Computed values

According to r²SCAN, monoclinic AgO6V2 (space group C2/c, #15) has a magnetic moment of 0.00 μB per formula unit.

According to PBEsol, orthorhombic Co2Fe3MnPt2 (space group Amm2, #38) (remark: another spin order may be lower) has a magnetic moment of 15.18 μB per formula unit.

According to r²SCAN, HfTaV4 (space group F-43m) (remark: the magnetic order is undecided) has a magnetic moment of 1.90 μB per formula unit.

At the r²SCAN level, triclinic AgGe20N40Zn19 (space group P1, #1) (remark: the magnetic order is undecided) shows a magnetic moment of 1.00 μB per formula unit.

According to r²SCAN, monoclinic CuNi2O4 (space group P2/m, #10) has a magnetic moment of 0.00 μB per formula unit.

According to r²SCAN, orthorhombic CoH2NNa2 (space group Immm, #71) has a magnetic moment of 0.00 μB per formula unit.

According to r²SCAN, Bi3GeVMoO12 (space group Cc) has a magnetic moment of 0.00 μB per formula unit.

According to HSE06, trigonal Co3PdPt2 (space group P3m1, #156) (remark: another spin order may be lower) has a magnetic moment of 7.46 μB per formula unit.

At the rev-vdW-DF2 level, beta-AsLiSe2 shows a magnetic moment of 0.00 μB per formula unit.

According to r²SCAN, hexagonal N2WZn (space group P63/mmc, #194) has a magnetic moment of 0.00 μB per formula unit.

At the r²SCAN level, tetragonal CuNiPdPt (space group I-4m2, #119) shows a magnetic moment of 1.54 μB per formula unit.

At the r²SCAN level, tetragonal Fe4Zn3 (space group I4/mmm, #139) shows a magnetic moment of 0.00 μB per formula unit.

At the r²SCAN+rVV10 level, tetragonal Au7Cd6Ta3 (space group P4/mmm, #123) shows a magnetic moment of 0.00 μB per formula unit.

According to r²SCAN, AlB2-type B2Lu (space group P6/mmm, #191) has a magnetic moment of 0.00 μB per formula unit.

At the r²SCAN level, hexagonal Bi2PdSc6 (space group P-62m, #189) shows a magnetic moment of 4.5 μB per formula unit.

According to r²SCAN+U, rhombohedral Fe3H6O14S2Tl (space group R-3m, #166) has a magnetic moment of 5.00 μB per formula unit.